Simulation summary

With DFT (PBEsol), we obtain for hexagonal close-packed K a unit cell volume of 141.7 Å³, a number of atoms in the cell of 2 and a volume per atom of 70.87 Å³.

With MACE-MPA-0 (machine-learned potential), we obtain for Be4TeO7 (F-43m) a unit cell volume (Z = 4) of 449.7 Å³.

With DFT (PBEsol), we obtain for ZrSiO4 (I41/amd) a unit cell volume (Z = 4) of 261.9 Å³.

Calculations on 1T-Se2Sn with RPBE (remark: it relaxed far from the starting structure) yield a unit cell volume (3 atoms) of 110.7 Å³.

Calculations on Pd3Ag3Sn2 (Pmm2) with MACE-MPA-0 (machine-learned potential) yield a unit cell volume (8 atoms) of 142.3 Å³.

Calculations on corundum O3V2 with DFT (PBEsol) yield a unit cell volume (hexagonal axes, 30 atoms) of 281.9 Å³ and a volume per atom of 9.398 Å³.

Calculations on AgCuIrRu (P4mm, #99) with DFT (PBEsol) yield a unit cell volume (Z = 1) of 55.62 Å³.

Calculations on AgAu2In (P-6m2, #187) with DFT (PBEsol) yield a unit cell volume of 84.29 Å³ and a number of formula units Z of 1.

Calculations on Ca4PdPt (C2/m, #12) with r2SCAN meta-GGA yield a unit cell volume of 389.8 Å³ and a number of atoms in the cell of 12.

With PET-OMAD-S+D3(BJ) (machine-learned potential), we obtain for HfSe2 (Pa-3) a unit cell volume of 269.8 Å³ and a number of formula units Z of 4.

Calculations on In2NTi2 (R-3m, #166) with r2SCAN meta-GGA yield a unit cell volume (hexagonal axes) of 247.0 Å³, a number of formula units Z of 3 and a volume per atom of 16.47 Å³.

With DFT (PBEsol), we obtain for Cs4BrCl3 (Im-3m) a unit cell volume (16 atoms) of 558.0 Å³.